## SrLa2SnO (space group P4/mmm, no. 123)
r2SCAN+rVV10 results
ρλ product along the least favorable axis: 15.5 ×10⁻¹⁶ Ω m²

## Sc3Bi2 (space group R-3m, no. 166)
PBEsol results
lowest zone-center optical phonon frequency (negative if imaginary): 42.91 cm-1

## TaRu3 (space group P-6m2, no. 187)
r2SCAN results
average on-site harmonic force constant for tantalum: 197 N/m
average on-site harmonic force constant for ruthenium: 201 N/m

## B19 TiAu, uniaxial [010] strain of +0.75%
EAM (force field) results
strain energy per atom: 0.197 meV/atom
applied uniaxial stress (σ > 0 for tension): 0.493 GPa

## Hf3VFe4 (space group P4/mmm, no. 123)
r2SCAN results
interband ε2 at 3 eV: 18
interband ε2 at 5 eV: 10

## SnPbSi2Te6 (space group P312, no. 149)
LDA results
N(E) within ~0.4 eV of EF: 0.372 states/eV per atom
highest Γ-point phonon frequency of the simulation cell: 470.2 cm-1

## MgLaNi2Sn2 (space group P-3m1, no. 164)
PBEsol results
volume per atom: 20.0 Å³ per atom

## La3OsO8 (space group P-1, no. 2)
r2SCAN results
convex hull distance ΔE_hull: 0.0 meV/atom
atomization energy per atom: 6.37 eV atom⁻¹
ρ: 7.28 g/cm^3
SOC-corrected formation energy: -2.823 eV atom⁻¹

## Zr2TiS3Se3 (space group R3, no. 146), uniaxial [11-20] strain of -1%
rev-vdW-DF2 results
volume per atom: 22.6 Å³ per atom

## ilmenite-type ZnSnO3 (space group R-3, no. 148)
HSE06 results
remark: or more
smallest HSE06 direct gap between the first and second conduction bands near the band edge: 3 eV

## NiAuSb2 (space group P-3m1, no. 164)
r2SCAN results
modulus of rigidity (G): 28.8 GPa
modulus of elasticity in tension: 79.1 GPa
Poisson's ratio: 0.37
ρ: 10.2 g/cm^3
B: 103 GPa
universal anisotropy index A^U: 0.73

## amorphous Zr70Al30 oxide
r2SCAN+rVV10 results
remark: a learned potential made the glass
phonon heat capacity Cv(500 K) in the harmonic approximation: 0.615 kJ/(kg K)
phonon heat capacity Cv(600 K) in the harmonic approximation: 0.638 kJ/(kg K)

## TeSeBr (space group Cmcm, no. 63)
r2SCAN+rVV10 results
reflectivity for light of wavelength 450 nm: 51 %
reflectivity for light of wavelength 550 nm: 53 %
reflectivity for light of wavelength 633 nm: 55 %
reflectivity for light of wavelength 650 nm: 55 %

## MgRhPt2 (space group Cmmm, no. 65)
r2SCAN results
calculated band gap including spin-orbit coupling: 0.00 eV

## Hf2RhZn (space group P4/mmm)
r2SCAN results
real part of the dielectric constant at a wavelength of 633 nm: 0.27
imaginary permittivity ε″ at 633 nm: 20

## Sr3Fe2GeO9 (space group P-3m1)
HSE06 results
max abs(m) in Fe atomic spheres: 3.55 Bohr magnetons

## Cs3PbHg2F9 (space group P-3m1)
r2SCAN results
electron occupation of the 5p subshell per cesium atom: 6.0
band center ε_5p − E_VBM of occupied Cs states: -7.00 eV
electron occupation of the 6s subshell per lead atom: 1.8
band center ε_6s − E_VBM of occupied Pb states: -5.21 eV
electron occupation of the 6p subshell per lead atom: 0.7
band center ε_6p − E_VBM of occupied Pb states: -4.36 eV

## Zr3TiCo8 (space group R3m, no. 160)
r2SCAN results
magnetic moment on the titanium atom: -0.75 Bohr magnetons

## Mn2FeZnC (space group P4/mmm)
r2SCAN results
B0: 134 GPa

## InVO(PO4) (space group P-1, no. 2), T = 600 K
r2SCAN+U results
upper cut-off frequency enclosing 50% of the integrated spectral thermal conductivity κ(ω) for 100 nm grains: 69 cm-1
upper cut-off frequency enclosing 90% of the integrated spectral thermal conductivity κ(ω) for 100 nm grains: 348 cm-1

## Mg2ZnN2 (space group I4/mmm), Li on Mg's site, in equilibrium with the phases into which the crystal would decompose
r2SCAN with HSE06 band edges results
formation energy (charge 0, Fermi level at VBM): 2.01 eV
formation energy (charge -1, Fermi level at VBM): 2.09 eV

## C14H38N8NiO12 (space group P-1, no. 2)
r2SCAN+rVV10 results
electron occupation of the 2p subshell per nitrogen atom: 3.6
band center ε_2p − E_VBM of occupied N states: -5.81 eV
electron occupation of the 1s subshell per hydrogen atom: 0.5
band center ε_1s − E_VBM of occupied H states: -6.68 eV
electron occupation of the 3d subshell per nickel atom: 8.3
band center ε_3d − E_VBM of occupied Ni states: -1.99 eV

## CuFe2(AsO4)2(OH)2 (space group P-1, no. 2)
r2SCAN+U results
B0: 71 GPa

## Sr24Hf5WO36 (space group P-3, no. 147), (110) facet
r2SCAN results
E_surf: 0.85 J/m2